Calculations on BaNb2O6 (Pbcn) with r²SCAN yield a unit cell volume of 529.0 Å³, a number of formula units Z of 4 and a volume per atom of 14.69 Å³.